Calculations on laffittite (AgHgAsS3) with r²SCAN (remark: signs depend on the cell's orientation) yield an electrooptic constant r23 of -2.96 pm/V, an electrooptic constant r31 of -2.42 pm/V, an electrooptic constant r33 of 2.30 pm/V and an electrooptic constant r42 of -0.95 pm/V. Calculations on Zr2As2TeS [Imm2] with r²SCAN yield a reflectivity at 450 nm of 41 %, a reflectivity at 550 nm of 44 %, a reflectivity at 633 nm of 44 % and a reflectivity at 650 nm of 45 %. Calculations on PaGeSe3 [Pmc21] with r²SCAN+rVV10 yield a largest magnetic moment from the spin density integrated over an atomic sphere of 0.71 Bohr magnetons and a stabilization energy of the best altermagnetic state over the best competing magnetic state of -0.8 meV per magnetic atom. Calculations on the (10-12) surface of V9Os3Ir2B22 [P-6m2] with r²SCAN yield an E_surf of 3.34 J/m^2. With r²SCAN with HSE06 band edges, we obtain for N on S's site in Cu2CdGeSe2S2 [Fmm2] (in the growth that favours it most) a formation energy E_f of the defect with charge 0 for a Fermi level at the top of the valence band of 3.18 eV and a formation energy E_f of the defect with charge -1 for a Fermi level at the top of the valence band of 3.23 eV. Calculations on zinc molybdenum oxide (ZnMo3O7) [R3] with HSE06 yield a calculated min. direct gap of 1.89 eV. With r²SCAN+rVV10, we obtain for a-Sb17Se36Te47 a material density of 5.463 g/cm3, an E of 18.095 GPa, a mean number of nearest neighbours of 2.347 and an average nearest-neighbor bond length of 2.713 Å. With r²SCAN, we obtain for Li4BaAg2 [P42/mnm] a real relative permittivity (n² − k²) at 633 nm of -11 and a dielectric loss factor ε″ at 633 nm wavelength of 5.3. Calculations on free holes in elpasolite Rb2NaBiF6 with r²SCAN + SOC (remark: The holes are so heavy that they may hop rather than move in bands, which the calculation assumes) yield a S at carrier concentration 1e+18 cm⁻³ and T = 300 K of 809 μV K⁻¹, a S at carrier concentration 1e+19 cm⁻³ and T = 300 K of 610 μV K⁻¹, a S at carrier concentration 1e+20 cm⁻³ and T = 300 K of 412 μV K⁻¹ and a S at carrier concentration 1e+21 cm⁻³ and T = 300 K of 210 μV K⁻¹. Calculations on ZnAg [P-3m1] with HSE06 yield a calculated band-gap energy of 0.00 eV. Measurements on ZnAg (phase not stated) find a band gap of 0 eV (metallic, no gap). Calculations on free holes in MgGe2Se3 [Immm] with r²SCAN + SOC (remark: The undoped crystal's own electrons and holes change the coefficient by 10 μV/K or more up to 10¹⁹ per cm³ at 900 K, and the second set's often at heavier doping and lower temperature too. Those values hang on the gap, and on giving electrons and holes the same relaxation time. r2SCAN usually makes a gap too narrow. HSE06 gives these bands a gap of 0.88 eV) yield a maximum PF/τ at room temperature of 15 ×10¹⁰ W/(m K² s), a maximum PF/τ at 600 K of 43 ×10¹⁰ W/(m K² s) and a maximum PF/τ at 900 K of 73 ×10¹⁰ W/(m K² s). With r²SCAN, we obtain for Dy3WO6(BO3) [P63] a closest B–O contact distance of 1.37 Å, a closest W–O contact distance of 1.87 Å and a closest Dy–O contact distance of 2.24 Å.